Simulation summary

At the r²SCAN+rVV10 with HSE06 band edges level, Mg on Al's site in CH10AlFN2O6P2 (Cmcm) (in equilibrium with the phases into which the crystal would decompose) (remark: further charges may be stable) shows a formation energy with the Fermi level at midgap of 1.01 eV.
According to r²SCAN with HSE06 band edges, Co on Sn's site in Ag2BeSnS4 (I-4) (in the growth that favours it most) has a formation energy with the Fermi level at midgap of 1.17 eV.
At the r²SCAN with HSE06 band edges level, a C-for-O substitution (C_O) in potassium erbium oxide (KErO2) (R-3m) (growth conditions giving the lowest defect formation energy) (remark: further charges may be stable) shows a formation energy with the Fermi level at midgap of 4.51 eV.
According to r²SCAN with HSE06 band edges, Zr on La's site in SrLaGaO4 (I4mm) (in the growth that favours it most) (remark: further charges may be stable) has a formation energy with the Fermi level at midgap of 1.21 eV.
At the r²SCAN with HSE06 band edges level, a C-for-P substitution (C_P) in copper tin phosphide (Cu4SnP10) (R3m) (Wyckoff site 3a, (x, y, z) = (0, 0, 0.87), atomic chemical potentials minimizing the defect formation energy) shows a formation energy with the Fermi level at midgap of 1.97 eV.
According to r²SCAN with HSE06 band edges, a vacancy on the Ca sublattice (V_Ca) in garnet-type Ca3Zn3Te2O12 (growth conditions giving the lowest defect formation energy) has a formation energy with the Fermi level at midgap of 2.87 eV.
At the r²SCAN+rVV10 with HSE06 band edges level, an O-for-Se substitution (O_Se) in niobium selenide (Nb2Se9) (P-1) (2i site, fractional coordinates 0.46, 0.3, 0.64, growth regime where this defect forms most readily) shows a formation energy with the Fermi level at midgap of 2.09 eV.
According to r²SCAN+rVV10 with HSE06 band edges, Zn on Cd's site in CdZn3Te4 (P-43m) (in the growth that favours it most) has a formation energy with the Fermi level at midgap of -0.08 eV.
At the r²SCAN with HSE06 band edges level, F on S's site in Sc2SeS2 (Immm) (in the growth that favours it most) shows a formation energy with the Fermi level at midgap of 0.37 eV.
At the r²SCAN with HSE06 band edges level, Pm on Zn's site in LiNbO3-type ZnSnO3 (R3c) (in the growth that favours it most) shows a formation energy with the Fermi level at midgap of -0.33 eV.
According to r²SCAN with HSE06 band edges, a Mg-for-Al substitution (Mg_Al) in copper indium aluminum sulfide (Cu2InAlS4) (I-4) (growth conditions giving the lowest defect formation energy) has a formation energy with the Fermi level at midgap of 0.22 eV.
According to r²SCAN+rVV10 with HSE06 band edges, a Sb-for-Te substitution (Sb_Te) in K2Te3 (potassium tritelluride) (Pnma) (4c site at fractional coordinates (0.38, 0.25, 0.19), growth optimized for forming this defect) (remark: further charges may be stable) has a formation energy with the Fermi level at midgap of 0.65 eV.
According to r²SCAN with HSE06 band edges, a native O interstitial (O_i) in lanthanum gallium oxide (La3GaO6) (Cmc2_1) (growth conditions giving the lowest defect formation energy) (remark: further charges may be stable) has a formation energy with the Fermi level at midgap of 1.29 eV.
According to r²SCAN with HSE06 band edges, a Ga-on-In antisite defect (Ga_In) in indium gallium oxide (InGaO3) (R-3) (growth conditions giving the lowest defect formation energy) has a formation energy with the Fermi level at midgap of 0.18 eV.
According to r²SCAN+rVV10 with HSE06 band edges, Pr on Cs's site in Cs3Pr2PmS6 (C2/m) (site 2a at 0 0 0, in the growth that favours it most) (remark: further charges may be stable) has a formation energy with the Fermi level at midgap of -0.10 eV.
At the r²SCAN with HSE06 band edges level, O vacancy in Ca6HfO8 (Fm-3m) (site 24e at 0.22 0 0, in the growth that favours it most) (remark: further charges may be stable) shows a formation energy with the Fermi level at midgap of -0.01 eV.
At the r²SCAN with HSE06 band edges level, a vacancy on the Cd sublattice (V_Cd) in Ag4CdSi2S7 (Cc) (growth conditions giving the lowest defect formation energy) (remark: further charges may be stable) shows a formation energy with the Fermi level at midgap of 0.11 eV.
At the r²SCAN+rVV10 with HSE06 band edges level, a Ni-for-Al substitution (Ni_Al) in barium aluminum telluride (BaAl2Te4) (P4/nbm) (2c site at fractional coordinates (0.75, 0.25, 0), growth optimized for forming this defect) shows a formation energy with the Fermi level at midgap of 1.21 eV.
According to r²SCAN+rVV10 with HSE06 band edges, the H interstitial (H_i) in BaTeS3 (Pnma) (growth conditions giving the lowest defect formation energy) has a formation energy with the Fermi level at midgap of 1.27 eV.
At the r²SCAN with HSE06 band edges level, a F-for-O substitution (F_O) in CaGeSiO5 (C2/c) (Wyckoff position 4e (0, 0.07, 0.25), at the chemical potential limit most favorable to the defect) shows a formation energy with the Fermi level at midgap of 0.55 eV.
At the r²SCAN with HSE06 band edges level, Ho on Ag's site in chalcopyrite AgAlSe2 (I-42d) (in the growth that favours it most) (remark: further charges may be stable) shows a formation energy with the Fermi level at midgap of 1.86 eV.
According to r²SCAN with HSE06 band edges, Eu on Sr's site in Sr2TeF2 (I4/mmm) (in the growth that favours it most) has a formation energy with the Fermi level at midgap of 0.11 eV.
According to r²SCAN with HSE06 band edges, an Al-for-Mg substitution (Al_Mg) in majindeite (Mg2Mo3O8) (Wyckoff 2b, x = 1/3, y = 2/3, z = 0, at the chemical potential limit most favourable to the defect) (remark: further charges may be stable) has a formation energy with the Fermi level at midgap of -0.46 eV.
At the r²SCAN+rVV10 with HSE06 band edges level, the H interstitial (H_i) in TiS2 (titanium disulfide) (R-3m) (growth conditions giving the lowest defect formation energy) shows a formation energy with the Fermi level at midgap of 0.70 eV.
At the r²SCAN+rVV10 with HSE06 band edges level, an O-for-Br substitution (O_Br) in ThNBr (thorium nitride bromide) (P4/nmm) (growth conditions giving the lowest defect formation energy) shows a formation energy with the Fermi level at midgap of 2.32 eV.
At the r²SCAN with HSE06 band edges level, an In-for-Zn substitution (In_Zn) in cesium zinc hydride (Cs3ZnH5) (I4/mcm) (equilibrated with the crystal's decomposition phases) (remark: further charges may be stable) shows a formation energy with the Fermi level at midgap of 1.15 eV.
At the r²SCAN+rVV10 with HSE06 band edges level, a F-for-Se substitution (F_Se) in Mg2Cd2Te3Se (C2) (growth conditions giving the lowest defect formation energy) shows a formation energy with the Fermi level at midgap of 1.13 eV.
According to r²SCAN with HSE06 band edges, interstitial O in Ca2ZrO4 (Pbam) (in the growth that favours it most) (remark: further charges may be stable) has a formation energy with the Fermi level at midgap of 1.02 eV.
According to r²SCAN with HSE06 band edges, F on O's site in monoclinic AlNbO4 (C2/m) (site 4i at 0.37 0 0.81, in the growth that favours it most) (remark: further charges may be stable) has a formation energy with the Fermi level at midgap of -0.89 eV.
At the r²SCAN with HSE06 band edges level, S vacancy in Er2HfS5 (Pnma) (site 8d at 0.1 0.04 0.66, in the growth that favours it most) (remark: further charges may be stable) shows a formation energy with the Fermi level at midgap of 0.23 eV.
At the r²SCAN+rVV10 with HSE06 band edges level, a Mg-for-In substitution (Mg_In) in In3AsSe6 (P-1) (2i site, fractional coordinates 0.35, 0.64, 0.64, growth regime where this defect forms most readily) shows a formation energy with the Fermi level at midgap of 0.18 eV.
According to r²SCAN with HSE06 band edges, a Mg-for-Al substitution (Mg_Al) in calcium aluminum phosphide (Ca3AlP3) (Pnma) (growth conditions giving the lowest defect formation energy) (remark: further charges may be stable) has a formation energy with the Fermi level at midgap of 0.19 eV.